formula & space group & measured & functional & remark & formation energy [eV/atom] \\
\hline
Cl6KPb2Tl & No. 146 & - & mBEEF & doubtful: it includes the strain energy of another functional's geometry & -1.49 \\
VW3 & No. 225 & - & DFT (r2SCAN) & - & -0.09 \\
CuFeO4Rh & No. 91 & - & r2SCAN+U & - & -1.16 \\
LiN2Ta & No. 166 & - & DFT-LDA & doubtful: it includes the strain energy of another functional's geometry & -1.33 \\
Br4I2MnTl2 & No. 12 & - & r2SCAN+U+rVV10 & - & -0.73 \\
Ni3Pd13 & Amm2 & - & DFT (r2SCAN) & - & 0.00 \\
La4PS2Sn & No. 10 & - & r2SCAN+rVV10 & - & -1.88 \\
Nb2OsB2 & P4/mnc & - & DFT (r2SCAN) & - & -0.67 \\
C2H3ClCuN & Pnma & - & r2SCAN+rVV10 & - & -0.18 \\
La3Si & Pnma & - & DFT (r2SCAN) & - & -0.45 \\
Bi2GeSTl4 & No. 121 & - & DFT (r2SCAN) & - & 0.13 \\
PdY3Zn3 & No. 44 & - & DFT (r2SCAN) & - & -0.52 \\
rock-salt TmAs & Fm-3m & formation enthalpy = -72.8 kcal/mol, or -1.58 eV/atom (NaCl structure) & BEEF-vdW & - & -1.47 \\
Cl6KLaPb & No. 102 & - & r2SCAN+rVV10 & - & -2.19 \\
BiNNiO & No. 129 & - & DFT (r2SCAN) & doubtful & -0.20 \\
Ca4PdAg & P4/mcc & - & DFT (r2SCAN) & - & -0.36 \\